First-principles data

Calculations on MnRhCuSn in F-43m with DFT (r2SCAN) yield an absorption of a small sphere in water (400 to 700 nm) of 18 μm²/μm³ and an absorption of a small sphere in water (700 to 1350 nm) of 9.7 μm²/μm³.
With DFT (r2SCAN), we obtain for Ti3Ta3Pt2 in R32 an absorption of a small sphere in water (400 to 700 nm) of 12 μm²/μm³ and an absorption of a small sphere in water (700 to 1350 nm) of 2.8 μm²/μm³.
With r2SCAN+rVV10, we obtain for Y4InAsTe2 in P2/m an absorption of a small sphere in water (400 to 700 nm) of 15 μm²/μm³ and an absorption of a small sphere in water (700 to 1350 nm) of 9.3 μm²/μm³.
With DFT (r2SCAN), we obtain for Sr3Cu2Si3 in Cmcm an absorption of a small sphere in water (400 to 700 nm) of 22 μm²/μm³ and an absorption of a small sphere in water (700 to 1350 nm) of 7.6 μm²/μm³.
With DFT (r2SCAN), we obtain for Ba6PtIn2O in Fm-3m an absorption of a small sphere in water (400 to 700 nm) of 24 μm²/μm³ and an absorption of a small sphere in water (700 to 1350 nm) of 13 μm²/μm³.
Calculations on Hf2Zn2Al in P4/mbm with DFT (r2SCAN) yield an absorption of a small sphere in water (400 to 700 nm) of 15 μm²/μm³ and an absorption of a small sphere in water (700 to 1350 nm) of 4.4 μm²/μm³.
Calculations on Nb2V4W5 in P-1 with DFT (r2SCAN) yield an absorption of a small sphere in water (400 to 700 nm) of 12 μm²/μm³ and an absorption of a small sphere in water (700 to 1350 nm) of 4.2 μm²/μm³.
Calculations on La3In2Ge in P-3m1 with DFT (r2SCAN) yield an absorption of a small sphere in water (400 to 700 nm) of 17 μm²/μm³ and an absorption of a small sphere in water (700 to 1350 nm) of 3.9 μm²/μm³.
With DFT (r2SCAN), we obtain for Pt5AuZn6 in Cmmm an absorption of a small sphere in water (400 to 700 nm) of 21 μm²/μm³ and an absorption of a small sphere in water (700 to 1350 nm) of 5.4 μm²/μm³.
With DFT (r2SCAN), we obtain for Ru2ZnSi in Cmcm an absorption of a small sphere in water (400 to 700 nm) of 18 μm²/μm³ and an absorption of a small sphere in water (700 to 1350 nm) of 6.9 μm²/μm³.
Calculations on NiAs-type CuSn with DFT (r2SCAN) yield an absorption of a small sphere in water (400 to 700 nm) of 9.2 μm²/μm³ and an absorption of a small sphere in water (700 to 1350 nm) of 2.7 μm²/μm³.
With DFT (r2SCAN), we obtain for Zr2Pd2Sn in P4/mbm an absorption of a small sphere in water (400 to 700 nm) of 12 μm²/μm³ and an absorption of a small sphere in water (700 to 1350 nm) of 3.9 μm²/μm³.